Simulation summary

Li₄FeSi₂O₇ (space group Cc, no. 9) was studied in r2SCAN+U, where its nearest neighbours (Si–O) equals 1.61 Å, its nearest neighbours (Li–O) equals 1.90 Å and its nearest neighbours (Fe–O) equals 1.99 Å.

CaIr₆In₆ (space group Immm, no. 71) was studied in r²SCAN, where its nearest neighbours (Ir–In) equals 2.74 Å and its nearest neighbours (Ca–In) equals 3.01 Å.

Ca2RhGa3 (space group R-3m) was studied in r²SCAN, where its nearest neighbours (Rh–Ga) equals 2.71 Å and its nearest neighbours (Ca–Ga) equals 3.15 Å.

Li6CuO4 (space group P42/nmc) was studied in r²SCAN, where its nearest neighbours (Li–O) equals 1.87 Å and its nearest neighbours (Cu–O) equals 1.96 Å.

Within r²SCAN, Ca₃Rh₂Ge₇ (space group Cmmm, no. 65) is found to have a nearest neighbours (Rh–Ge) of 2.41 Å, a nearest neighbours (Ge–Ge) of 2.57 Å and a nearest neighbours (Ca–Ge) of 2.98 Å.

RhPaTe₂ (space group P2₁/m, no. 11) was studied in r2SCAN+rVV10, where its nearest neighbours (Rh–Te) equals 2.67 Å and its nearest neighbours (Rh–Pa) equals 2.69 Å.

Within r²SCAN, BaCuF₆ (space group R3̄m, no. 166) is found to have a nearest neighbours (Cu–F) of 1.82 Å and a nearest neighbours (Ba–F) of 2.80 Å.

Within r²SCAN, PrCuSn (space group P63/mmc) is found to have a nearest neighbours (Cu–Sn) of 2.62 Å and a nearest neighbours (Pr–Cu) of 3.32 Å.

MnTi₂(PO₄)₃ (space group R3̄c, no. 167) was studied in r2SCAN+U, where its nearest neighbours (P–O) equals 1.53 Å, its nearest neighbours (Ti–O) equals 1.92 Å and its nearest neighbours (Mn–O) equals 2.23 Å.

Within r²SCAN, NdMg₂Ni₉ (space group R3̄m, no. 166) is found to have a nearest neighbours (Ni–Ni) of 2.38 Å, a nearest neighbours (Mg–Ni) of 2.80 Å and a nearest neighbours (Nd–Ni) of 2.80 Å.

Fr₂NiF₅ (space group P4/mmm, no. 123) was studied in r2SCAN+U, where its nearest neighbours (Ni–F) equals 1.82 Å and its nearest neighbours (Fr–F) equals 3.15 Å.

K₃AgMg₂F₉ (space group C2/m, no. 12) was studied in r²SCAN, where its nearest neighbours (Mg–F) equals 1.96 Å, its nearest neighbours (Ag–F) equals 2.05 Å and its nearest neighbours (K–F) equals 2.77 Å.

CaSc₂Pd₉ (space group R3̄m, no. 166) was studied in r²SCAN, where its nearest neighbours (Pd–Pd) equals 2.59 Å, its nearest neighbours (Sc–Pd) equals 2.98 Å and its nearest neighbours (Ca–Pd) equals 3.04 Å.

CeEuAl3O7 (space group Cmm2) was studied in r2SCAN+U, where its nearest neighbours (Al–O) equals 1.73 Å, its nearest neighbours (Ce–O) equals 2.36 Å and its nearest neighbours (Eu–O) equals 2.53 Å.

Within r2SCAN+rVV10, CdSn₂O₂BrCl (space group Cm, no. 8) is found to have a nearest neighbours (Sn–O) of 2.15 Å, a nearest neighbours (Cd–O) of 2.26 Å, a nearest neighbours (Cd–Cl) of 2.62 Å and a nearest neighbours (Cd–Br) of 2.76 Å.

BaSrZn₅ (space group Pnma, no. 62) was studied in r²SCAN, where its nearest neighbours (Zn–Zn) equals 2.50 Å, its nearest neighbours (Sr–Zn) equals 3.30 Å and its nearest neighbours (Ba–Zn) equals 3.41 Å.

Ba₃Cu₂O₆ (space group I4/mmm, no. 139) was studied in r²SCAN, where its nearest neighbours (Cu–O) equals 1.94 Å and its nearest neighbours (Ba–O) equals 2.71 Å.

RbBa₂AcF₈ (space group I4̄m2, no. 119) was studied in r²SCAN, where its nearest neighbours (Ac–F) equals 2.53 Å, its nearest neighbours (Ba–F) equals 2.68 Å and its nearest neighbours (Rb–F) equals 2.81 Å.

Within r²SCAN, La₃Pd₅Ge (space group Imma, no. 74) is found to have a nearest neighbours (Pd–Ge) of 2.52 Å and a nearest neighbours (La–Pd) of 3.00 Å.

Within r²SCAN, La₂Pd₃InSn₄ (space group P4̄m2, no. 115) is found to have a nearest neighbours (Pd–Sn) of 2.60 Å, a nearest neighbours (In–Sn) of 2.83 Å and a nearest neighbours (La–Sn) of 3.46 Å.

Within r²SCAN, WFe₄Ru (space group F4̄3m, no. 216) is found to have a nearest neighbours (Fe–Fe) of 2.37 Å, a nearest neighbours (Fe–Ru) of 2.78 Å and a nearest neighbours (W–Fe) of 2.78 Å.

Within r²SCAN, HfCoRu2C (space group P4/mmm) is found to have a nearest neighbours (Co–C) of 1.92 Å, a nearest neighbours (Ru–C) of 2.04 Å and a nearest neighbours (Hf–Ru) of 2.80 Å.

Within r2SCAN+rVV10, Hg₁₂SnF₇ (space group P1, no. 1) is found to have a nearest neighbours (Sn–F) of 1.93 Å, a nearest neighbours (Hg–F) of 2.21 Å and a nearest neighbours (Hg–Hg) of 2.67 Å.

Within r2SCAN+rVV10, MnAl₂Te₄ (space group I4̄2m, no. 121) is found to have a nearest neighbours (Al–Te) of 2.64 Å and a nearest neighbours (Mn–Te) of 2.72 Å.

Within r2SCAN+rVV10, benzenesulfonamide (C₆H₇NO₂S) (space group Pc, no. 7) is found to have a nearest neighbours (H–N) of 1.02 Å, a nearest neighbours (C–H) of 1.08 Å, a nearest neighbours (C–C) of 1.39 Å and a nearest neighbours (O–S) of 1.44 Å.

Within r²SCAN, La2VN3 (space group C2/c) is found to have a nearest neighbours (V–N) of 1.84 Å and a nearest neighbours (La–N) of 2.55 Å.

TlCrH2Cl8 (space group P-1) was studied in r2SCAN+U+rVV10, where its nearest neighbours (H–Cl) equals 1.45 Å, its nearest neighbours (Cr–Cl) equals 2.34 Å and its nearest neighbours (Tl–Cl) equals 2.55 Å.

Within r²SCAN, Mg₂MoB₆ (space group P6/mmm, no. 191) is found to have a nearest neighbours (B–B) of 1.74 Å, a nearest neighbours (Mo–B) of 2.42 Å and a nearest neighbours (Mg–B) of 2.44 Å.

Within r²SCAN, Y₃IrZn₃ (space group C2/m, no. 12) is found to have a nearest neighbours (Ir–Zn) of 2.54 Å, a nearest neighbours (Zn–Zn) of 2.64 Å, a nearest neighbours (Y–Ir) of 2.85 Å and a nearest neighbours (Y–Zn) of 3.00 Å.

Within r²SCAN, CsAgPtF₆ (space group P312, no. 149) is found to have a nearest neighbours (Pt–F) of 1.95 Å, a nearest neighbours (Ag–F) of 2.46 Å and a nearest neighbours (Cs–F) of 2.99 Å.

Within r2SCAN+rVV10, K₂ScPaTe₄ (space group P2/m, no. 10) is found to have a nearest neighbours (Sc–Te) of 2.99 Å, a nearest neighbours (Pa–Te) of 3.11 Å and a nearest neighbours (K–Te) of 3.40 Å.

Within r2SCAN+rVV10, Hf4Co2Bi5 (space group P2/m) is found to have a nearest neighbours (Hf–Co) of 2.53 Å, a nearest neighbours (Co–Bi) of 2.84 Å and a nearest neighbours (Hf–Bi) of 3.03 Å.